Formula & Symmetry & System & Method & Remark & Result \\
\hline
SOCl2 & P21/m & - & r2SCAN+D4 & doubtful: it includes the strain energy of another functional's geometry & formation energy per atom -0.72 eV per atom \\
SrVTeO6 & P312 & - & DFT-HSE06 & - & computed minimum vertical gap between the valence and conduction bands 3.06 eV; computed band gap in the presence of spin-orbit coupling 3.00 eV \\
CaSc$_2$S$_4$ & Pnma, #62 & H$_{\mathrm{i}}$ defect & DFT-HSE06 & - & charge-state transition level (-/+) referenced to the VBM 1.86 eV; charge-state transition level (-/+) under the CBM 0.40 eV \\
V$_2$Mn$_2$FeAl & Cmcm, #63 & same cell size and shape as Nb$_2$Mn$_2$FeAl & DFT-PBEsol & doubtful & density of states N(E) averaged over approximately E$_F$ ± 0.4 eV 1.238 states/eV per atom; spin polarization P close to the Fermi level 25.58 %; maximum site-projected spin moment 1.693 Bohr magnetons \\
NdCd(111)/Pm(0001) stack & - & - & r2SCAN+rVV10 & - & ideal work of separation (W$_{sep}$) 1.93 J/m²; shortest interfacial contact distance 3.01 Å; Φ(NdCd) − Φ(Pm) 0.298 eV \\
Sc$_4$Ir$_2$Pd & R$\bar{3}$m, #166 & - & DFT-r2SCAN & - & imaginary part of the interband dielectric function at 3 eV 9.9; imaginary part of the interband dielectric function at 5 eV 13 \\
MgPd$_2$Al$_2$ & P4/mbm, #127 & - & DFT-r2SCAN & - & G-modulus 54 GPa; modulus of elasticity 142 GPa \\
filled skutterudite CeOs$_4$P$_{12}$ & - & - & rev-vdW-DF2 & - & G$_{iso}$ 121 GPa; E (polycrystalline average) 296 GPa; isotropic Poisson ratio ν 0.223; elastic modulus C$_{11}$ 347 GPa; elastic modulus C$_{12}$ 93.8 GPa; elastic modulus C$_{13}$ 93.8 GPa \\